Simulation summary

| formula | space group | system | method | remark | result |
|---|---|---|---|---|---|
| hexagonal Hf₄CuAlN₂ | P6̄m2 | - | DFT (r2SCAN) | - | energy of formation -1.05 eV/atom |
| trigonal HgReCl₆ | P3₁12 | - | r2SCAN+rVV10 | - | density 4.77 g/cm³; energy above competing phases -15 meV/atom; cohesive energy 2.97 eV/atom |
| tetragonal Ag₂MgTiSe₄ | I4̄ | holes in the valence band | r2SCAN with spin–orbit coupling | The undoped crystal's own electrons and holes change the coefficient by 10 μV/K or more up to 10¹⁸ per cm³ at 900 K, and the second set's often at heavier doping and lower temperature too. Those values hang on the gap, and on giving electrons and holes the same relaxation time. r2SCAN usually makes a gap too narrow. HSE06 gives these bands a gap of 2.02 eV | Seebeck coefficient at 600 K (doping 1e+18 per cm³) 715 μV/K; Seebeck coefficient at 600 K (doping 1e+19 per cm³) 517 μV/K; Seebeck coefficient at 600 K (doping 1e+20 per cm³) 322 μV/K; Seebeck coefficient at 600 K (doping 1e+21 per cm³) 144 μV/K |
| cubic ZrMnCoGe | F4̄3m | - | PET-OMat-S (machine-learned potential) | - | bulk modulus 186 GPa |
| orthorhombic Nd₄N₂Te₃ | Pnma | - | r2SCAN+rVV10 | - | nearest neighbours (Nd–N) 2.30 Å; nearest neighbours (Nd–Te) 3.09 Å |
| orthorhombic CoCl₂·H₂O | Pna2₁ | - | hybrid DFT (HSE06) | - | calculated least direct gap 4.37 eV |
| rhombohedral Cs₂CeNp₃O₁₂ | R3̄m | - | r2SCAN+U | - | mean Bader basin volume (Cs) 41.3 Å³; mean Bader basin volume (Ce) 15.9 Å³; mean Bader basin volume (Np) 14.1 Å³; mean Bader basin volume (O) 16.9 Å³ |
| Mg14HfSn | Amm2 | - | DFT (r2SCAN) | - | field gradient Vzz (Hf) -3.24 ×10²¹ V/m²; field gradient's asymmetry (Hf) 0.16; quadrupole coupling size (Hf) 264 MHz; highest NQR line (Hf) 56.4 MHz; field gradient Vzz (Sn) -17.0 ×10²¹ V/m²; field gradient's asymmetry (Sn) 0.36 |
| KTlGa2Br8 | R-3 | - | r2SCAN+rVV10 | - | highest NQR line (Ga) 2.37 MHz |
| tetragonal Pd₁₂CuIn₃ | P4/mmm | - | DFT (r2SCAN) | - | absorption of a small sphere in water (400 to 700 nm) 19 μm²/μm³; absorption of a small sphere in water (700 to 1350 nm) 4.8 μm²/μm³ |
| ZrTa3C4 | I4/mmm | - | DFT (LDA) | - | shear modulus 230 GPa; Young's modulus 559 GPa |
| monoclinic Tl₃AgNp₂S₆ | C2/m | - | r2SCAN+rVV10 | - | sizes of spin moments (with spin-orbit coupling, Np) 2.77 μB |
| orthorhombic TbCoGa | Pnma | - | DFT (r2SCAN) | - | states at the Fermi level per eV per atom of its element (Tb 5d) 0.36; states at the Fermi level per eV per atom of its element (Co 3d) 0.67; states at the Fermi level per eV per atom of its element (Ga 4s) 0.016; states at the Fermi level per eV per atom of its element (Ga 4p) 0.28 |
| tetragonal Ni₂Pd₃ | I4/mmm | - | DFT (r2SCAN) | - | shear modulus 72 GPa; Young's modulus 193 GPa |
| Ba2SiSe2S2 | P21/m | - | r2SCAN+rVV10 | - | bulk modulus 32 GPa |
| Ta3MoC2 | P3m1 | - | DFT (r2SCAN) | - | density of states within about 0.4 eV of the Fermi level 0.323 states/eV per atom |